The (001) facet of V<sub>2</sub>NiS<sub>4</sub> (space group #12) (5.2 Å thick film) was studied in PBEsol+DMFT, where its electronic heat capacity coefficient γ equals 17.626 mJ/(mol K²).
Sc<sub>6</sub>SeS<sub>3</sub> (space group #11) was studied in r2SCAN, where its energy above hull equals 65 meV/atom, its cohesive energy equals 5.15 eV/atom, its states at Fermi level equals 0.47 per eV per atom, its unenhanced Sommerfeld coefficient equals 11.0 mJ/(mol K²) and its density equals 3.76 g/cm³.
GdPt2Si (space group Pnma) was studied in r2SCAN, where its energy above hull equals 3 meV/atom, its cohesive energy equals 6.21 eV/atom, its states at Fermi level equals 0.36 per eV per atom, its unenhanced Sommerfeld coefficient equals 3.40 mJ/(mol K²), its density equals 13.47 g/cm³ and its formation energy with spin-orbit coupling equals -1.170 eV/atom.
Al<sub>2</sub>Cu<sub>4</sub>NbTi (space group #123) ((1,1) superlattice) was studied in PBEsol+DMFT, where its electronic heat capacity coefficient γ equals 16.808 mJ/(mol K²).
BaCrP<sub>2</sub>O<sub>8</sub> (space group #12) was studied in r2SCAN+U, where its vibrational entropy (50 K) equals 18 J/(mol K), its vibrational entropy (100 K) equals 56 J/(mol K), its vibrational entropy (200 K) equals 138 J/(mol K), its vibrational entropy (298 K) equals 208 J/(mol K), its vibrational entropy (600 K) equals 371 J/(mol K) and its vibrational entropy (1000 K) equals 510 J/(mol K).
BiZnBaSb (space group #139) was studied in r2SCAN+rVV10, where its energy above hull equals 1 meV/atom, its cohesive energy equals 3.03 eV/atom, its states at Fermi level equals 0.14 per eV per atom, its unenhanced Sommerfeld coefficient equals 1.28 mJ/(mol K²), its density equals 7.20 g/cm³ and its formation energy with spin-orbit coupling equals -0.729 eV/atom.
Within r2SCAN, Rh<sub>7</sub>Zr<sub>3</sub>Si<sub>4</sub> (space group #12) is found to have an energy above hull of 0.0 meV/atom, a cohesive energy of 6.33 eV/atom, a states at Fermi level of 0.47 per eV per atom, an unenhanced Sommerfeld coefficient of 15.5 mJ/(mol K²) and a density of 8.68 g/cm³.
Within PBEsol, Al<sub>2</sub>NiMg (space group #63) is found to have a lowest optical phonon at the zone centre (negative if imaginary) of 137.4 cm⁻¹, a mean linear thermal expansion coefficient at 300 K of 12.83 10⁻⁶/K, a mean Grüneisen parameter at 300 K of 1.472, a heat capacity at constant pressure at 300 K of 92.36 J/(mol K) and an entropy at 298.15 K of 102.28 J/(mol K).
Ga3PSe3 (space group Pmn21) was studied in r2SCAN, where its vibrational entropy (50 K) equals 30.1 J/(mol K), its vibrational entropy (100 K) equals 83.3 J/(mol K), its vibrational entropy (200 K) equals 171.5 J/(mol K), its vibrational entropy (298 K) equals 233.1 J/(mol K), its vibrational entropy (600 K) equals 350.0 J/(mol K) and its vibrational entropy (1000 K) equals 437.5 J/(mol K).
Within r2SCAN+rVV10, amorphous 49.4SiO<sub>2</sub>-30.1CaO-11.4B<sub>2</sub>O<sub>3</sub>-9Al<sub>2</sub>O<sub>3</sub> (mol%) (remark: a learned potential made the glass) is found to have a vibrational entropy at 300 K of 1.88 k_B per atom and a zero-point energy of 97.7 meV/atom.
Within r2SCAN, Cr<sub>2</sub>SrP<sub>2</sub> (space group #139) is found to have an energy above hull of 0.0 meV/atom, a cohesive energy of 3.92 eV/atom, a states at Fermi level of 0.45 per eV per atom, an unenhanced Sommerfeld coefficient of 5.35 mJ/(mol K²) and a density of 4.46 g/cm³.
Within r2SCAN+rVV10, amorphous Ge<sub>15</sub>S<sub>85</sub> (remark: a learned potential made the glass) is found to have a vibrational entropy at 300 K of 3.80 k_B per atom and a zero-point energy of 43.3 meV/atom.